Simulation summary

Compound & Space group & Functional & Result \\
\hline
Sr3Pt8Ag & R3m & r2SCAN meta-GGA & PDOS(E_F) of strontium 4d orbitals per eV per atom of Sr 0.28; PDOS(E_F) of platinum 5d orbitals per eV per atom of Pt 0.57; PDOS(E_F) of silver 4d orbitals per eV per atom of Ag 0.023 \\
Cs3AgAu2As2 & C2/m & HSE06 with spin-orbit coupling & ΔE_g (smallest vertical gap minus band gap, HSE06 with SOC) 0.17 eV; HSE06 band gap reduction due to spin-orbit coupling 0.10 eV \\